First-principles data

tetragonal MnWV$_{2}$ (space group P4/mmm) / r2SCAN meta-GGA / absorptive part of the interband relative permittivity at 3 eV: 23 / absorptive part of the interband relative permittivity at 5 eV: 14
orthorhombic AlAu$_{4}$Ag (space group Cmmm) / r2SCAN meta-GGA / absorptive part of the interband relative permittivity at 0.5 eV: 101 / absorptive part of the interband relative permittivity at 0.75 eV: 50 / absorptive part of the interband relative permittivity at 1 eV: 28 / absorptive part of the interband relative permittivity at 1.25 eV: 18 / absorptive part of the interband relative permittivity at 1.5 eV: 14 / absorptive part of the interband relative permittivity at 2 eV: 8.2
La2Cu4AgAl3 (space group P-4m2) / r2SCAN meta-GGA / absorptive part of the interband relative permittivity at 0.5 eV: 92 / absorptive part of the interband relative permittivity at 0.75 eV: 49 / absorptive part of the interband relative permittivity at 1 eV: 33 / absorptive part of the interband relative permittivity at 1.25 eV: 27 / absorptive part of the interband relative permittivity at 1.5 eV: 17 / absorptive part of the interband relative permittivity at 2 eV: 13
rhombohedral In$_{12}$Ir$_{6}$Ba (space group R$\bar{3}$m) / r2SCAN meta-GGA / absorptive part of the interband relative permittivity at 3 eV: 11 / absorptive part of the interband relative permittivity at 5 eV: 8.0
SrSn (space group Pnma) / r2SCAN meta-GGA / absorptive part of the interband relative permittivity at 0.5 eV: 5.2 / absorptive part of the interband relative permittivity at 0.75 eV: 7.0 / absorptive part of the interband relative permittivity at 1 eV: 8.5 / absorptive part of the interband relative permittivity at 1.25 eV: 6.9 / absorptive part of the interband relative permittivity at 1.5 eV: 6.2 / absorptive part of the interband relative permittivity at 2 eV: 22
monoclinic In$_{2}$Ag$_{3}$Ca$_{2}$ (space group C2/m) / r2SCAN meta-GGA / absorptive part of the interband relative permittivity at 0.5 eV: 76 / absorptive part of the interband relative permittivity at 0.75 eV: 49 / absorptive part of the interband relative permittivity at 1 eV: 53 / absorptive part of the interband relative permittivity at 1.25 eV: 38 / absorptive part of the interband relative permittivity at 1.5 eV: 23 / absorptive part of the interband relative permittivity at 2 eV: 12
antiperovskite SnFe$_{3}$N / r2SCAN meta-GGA / absorptive part of the interband relative permittivity at 0.5 eV: 52 / absorptive part of the interband relative permittivity at 0.75 eV: 35 / absorptive part of the interband relative permittivity at 1 eV: 29 / absorptive part of the interband relative permittivity at 1.25 eV: 26 / absorptive part of the interband relative permittivity at 1.5 eV: 31 / absorptive part of the interband relative permittivity at 2 eV: 19
Mg6AgSn5 (space group Cmmm) / r2SCAN meta-GGA / absorptive part of the interband relative permittivity at 3 eV: 11 / absorptive part of the interband relative permittivity at 5 eV: 2.4
tetragonal Sn$_{2}$AgPdLa (space group I$\bar{4}$m2) / r2SCAN meta-GGA / absorptive part of the interband relative permittivity at 0.5 eV: 19 / absorptive part of the interband relative permittivity at 0.75 eV: 25 / absorptive part of the interband relative permittivity at 1 eV: 16 / absorptive part of the interband relative permittivity at 1.25 eV: 13 / absorptive part of the interband relative permittivity at 1.5 eV: 15 / absorptive part of the interband relative permittivity at 2 eV: 14
monoclinic Ag$_{5}$MgCa$_{6}$ (space group P2/m) / r2SCAN meta-GGA / absorptive part of the interband relative permittivity at 0.5 eV: 25 / absorptive part of the interband relative permittivity at 0.75 eV: 8.3 / absorptive part of the interband relative permittivity at 1 eV: 5.4 / absorptive part of the interband relative permittivity at 1.25 eV: 5.3 / absorptive part of the interband relative permittivity at 1.5 eV: 5.6 / absorptive part of the interband relative permittivity at 2 eV: 6.6
tetragonal AuAg$_{3}$Sc$_{4}$ (space group P4/mmm) / r2SCAN meta-GGA / absorptive part of the interband relative permittivity at 3 eV: 7.9 / absorptive part of the interband relative permittivity at 5 eV: 6.5
cubic Ni$_{2}$AgS$_{4}$ (space group Fd$\bar{3}$m) / r2SCAN meta-GGA / absorptive part of the interband relative permittivity at 0.5 eV: 38 / absorptive part of the interband relative permittivity at 0.75 eV: 28 / absorptive part of the interband relative permittivity at 1 eV: 18 / absorptive part of the interband relative permittivity at 1.25 eV: 20 / absorptive part of the interband relative permittivity at 1.5 eV: 17 / absorptive part of the interband relative permittivity at 2 eV: 13
hexagonal Nb$_{4}$PdS$_{8}$ (space group P6$_{3}$/mmc) / r2SCAN meta-GGA / absorptive part of the interband relative permittivity at 3 eV: 12 / absorptive part of the interband relative permittivity at 5 eV: 11
orthorhombic Mo$_{2}$W$_{3}$Ta$_{3}$ (space group Immm) / r2SCAN meta-GGA / absorptive part of the interband relative permittivity at 0.5 eV: 53 / absorptive part of the interband relative permittivity at 0.75 eV: 43 / absorptive part of the interband relative permittivity at 1 eV: 31 / absorptive part of the interband relative permittivity at 1.25 eV: 30 / absorptive part of the interband relative permittivity at 1.5 eV: 30 / absorptive part of the interband relative permittivity at 2 eV: 24
La2ScAlO (space group P4/mmm) / r2SCAN meta-GGA / absorptive part of the interband relative permittivity at 3 eV: 9.8 / absorptive part of the interband relative permittivity at 5 eV: 5.2
ThMgSi2 (space group I41/amd) / r2SCAN meta-GGA / absorptive part of the interband relative permittivity at 3 eV: 15 / absorptive part of the interband relative permittivity at 5 eV: 8.5